First-principles data

Within DFT (r2SCAN), ScMgFe4 (F-43m) is found to have a Sc 3d PDOS per atom integrated over occupied states of 2.1, a normalized first moment of the occupied Sc 3d projected density of states about E_F of -1.79 eV, a Fe 3d PDOS per atom integrated over occupied states of 6.8 and a normalized first moment of the occupied Fe 3d projected density of states about E_F of -2.40 eV.

Within DFT (r2SCAN), LaV2O6(IO3) (Pbcm) is found to have a m*_DOS (electrons) of 14 m0, a N_c at 300 K of 1.3e+21 cm⁻³, an energy separation to the next conduction band of 0.00 eV, a hole effective mass of 5.4 m0, a m*_DOS,h of 5.3 m0 and a N_v at 300 K of 3e+20 cm⁻³.

BaCaSbI (R-3m) was studied in r²SCAN+rVV10, where its effective mass of conduction electrons within the a–b plane equals 0.59 m0 and its m_e*[001] equals 0.69 m0.

CoIr₂La₆Pt (R3, no. 146) was studied in DFT (r2SCAN), where its shortest La–Co bond length equals 2.78 Å, its shortest La–Ir bond length equals 2.89 Å and its shortest La–Pt bond length equals 2.97 Å.

Within DFT (r2SCAN), BiPtTe (Pmn2₁, no. 31) (with the lattice vectors of PtSbTe) is found to have a frequency of the lowest Γ-point optical mode (negative values denote imaginary frequencies) of 54.34 1/cm.

Within PBEsol+DMFT at 600 K with U = 4.8 eV, As₂Ba₃O₅Sc₂V₂ (I4/mmm, no. 139) (u: 4.8, double counting: following, bands: pbesol, kelvin: 600) is found to have a magnetic-ion contribution to the states at the poorer edge of the DMFT gap (0 if there is no gap or a wide band sets it) of 0.00 %.

Within HSE12s, chalcopyrite AGS is found to have a computed electronic band gap of 2.43 eV. Experimentally, it has a band gap of 2.73 eV (direct).

Within DFT (r2SCAN), BaLa₄O₁₅Ti₄ (P3c1, no. 158) is found to have a Ti 3d PDOS per atom integrated over occupied states of 2.0, a normalized first moment of the occupied Ti 3d projected density of states about the VBM of -2.73 eV, an O 2p PDOS per atom integrated over occupied states of 4.9 and a normalized first moment of the occupied O 2p projected density of states about the VBM of -1.80 eV.